We ran r2SCAN on AgAu₅Ge in P4/mmm (remark: metallic, and in good metals electrons carry most of the heat) and found that its bulk modulus divided by modulus of rigidity is 6.53, its speed of sound (longitudinal) is 3.12 km/s, its shear wave velocity is 1.11 km/s, its average speed of sound is 1.26 km/s, its Debye temperature is 143 K and its minimum lattice thermal conductivity is 0.43 W/(m·K).
When Nb2Ru3Pt3 in Pmmm is calculated with r2SCAN (remark: metallic, and in good metals electrons carry most of the heat), the bulk modulus divided by modulus of rigidity is 1.69, the speed of sound (longitudinal) is 5.89 km/s, the shear wave velocity is 3.39 km/s, the average speed of sound is 3.76 km/s, the Debye temperature is 455 K and the minimum lattice thermal conductivity is 1.2 W/(m·K).